Computed values

## BaAuAl6 (space group P4/mmm, #123)
SOGGA results
lowest ω_opt(Γ) (< 0 if imaginary): 72.10 cm-1

## AlB4Sb3As2 (space group R3m), +0.75% uniaxial strain along [11-20]
MACE-MPA-0 (machine-learned potential) results
remark: doubtful
mean atomic volume: 18 Å3/atom

## ScFeAl (space group Amm2, #38)
DFT-r2SCAN results
formation energy: -0.4 eV per atom

## C7H7ClN4 (space group P2_1/c, #14)
r2SCAN+rVV10 results
principal EFG component V_zz at the Cl site: 1.23 ×10²¹ V/m²
quadrupole asymmetry parameter for chlorine: 0.11
magnitude of the Cl quadrupole coupling constant: 2.43 MHz
highest NQR transition frequency for Cl: 1.22 MHz

## La2Cu4Ga3Sn (space group P-4m2)
DFT-r2SCAN results
elastic stiffness C11: 161 GPa
elastic stiffness C12: 38.5 GPa
elastic stiffness C13: 71.1 GPa
elastic stiffness C33: 138 GPa
elastic stiffness C44: 46.0 GPa
elastic stiffness C66: 36.9 GPa

## Sc3IrGaAl2Ge2 (space group Amm2, #38)
DFT-r2SCAN results
reflectance trough wavelength: 490 nm
dip reflectivity R_dip: 46 %

## AgCd3Zr3F20 (space group P6_3/m, #176)
DFT-r2SCAN results
pressure derivative of the band gap: 6.4 meV/GPa
calculated slope of E_g versus the natural logarithm of volume: -0.59 eV
calculated a_V (lowest direct gap): -0.55 eV
bulk modulus (K): 91.8 GPa

## TaV5S2 (space group Immm, #71)
DFT-r2SCAN results
volume scaling exponent of the magnetic moment: 30.9
bulk modulus (K): 155 GPa

## HfRuGe (space group P-62m, #189)
DFT-r2SCAN results
elastic stiffness C11: 339 GPa
elastic stiffness C12: 136 GPa
elastic stiffness C13: 142 GPa
elastic stiffness C33: 306 GPa
elastic stiffness C44: 110 GPa

## Sc6Au5Ga (space group Cmmm, #65)
DFT-r2SCAN results
formation energy: -0.8 eV per atom

## BiTiNbO6 (space group P1, #1)
DFT-r2SCAN results
energy above the convex hull: 10 meV atom⁻¹
cohesion energy: 6.02 eV per atom
density ρ: 6.12 g/cm³
formation enthalpy with spin-orbit coupling: -2.577 eV per atom

## Cu2Cr3VS8 (space group R-3m, #166)
DFT-HSE06 results
calculated band gap: 0.0 eV